First-principles data

Q: What does PBEsol+DMFT at 600 K, paramagnetic give for cadmium chromium telluride (CdCr₂Te₄) (Fd-3m) (double counting: following, kelvin: 600)?
A: The gap of the paramagnet by DMFT is 0.4 eV, the paramagnet's largest lasting local moment along one axis by DMFT is 3.4 μB and the largest instantaneous local moment along one axis by DMFT is 3.60 μB.

Task: estimate the DFT (r2SCAN) result for L12 PdCu₃ (Pm-3m) (+1.6% biaxial strain in the (001) plane).
Answer: lowest optical phonon at the zone centre (negative if imaginary) 138.1 cm⁻¹

Q: What does r2SCAN+rVV10 give for Rb2Na4O3 (R-3m)?
A: The formation energy is -1.26 eV/atom.

Q: What does PBE+rVV10L give for lithium lutetium indium sulfide (LiLu₄InS₈) (F-43m)?
A: The hole mass (harmonic mean over directions) is 0.518 m_e.

Q: What does PET-OMat-S (machine-learned potential) give for the Ti-Ta-W compound TiTaW₂ (P4mm)?
A: The volume is 16.7 Å³/atom.

Task: estimate the DFT (r2SCAN) result for nickel sulfide (Ni₃S₂) (R32).
Answer: density 6.07 g/cm³, energy above competing phases -43 meV/atom, cohesive energy 4.41 eV/atom and states at Fermi level 0.40 per eV per atom
Measurements on it find a density of 5.82 g/cm³ (heazlewoodite) and a cohesive energy of 4.3 eV per atom.

Q: What does DFT (PBE) give for brownmillerite Sr₂In₂O₅ (-3% uniaxial strain along [001], other dimensions held)?
A: The calculated smallest direct gap is 0.935 eV.

Q: What does r2SCAN+rVV10 give for potassium zinc titanium selenide (K₂ZnTiSe₄) (P2₁)?
A: The magnetic moment is 0.00 μB/atom.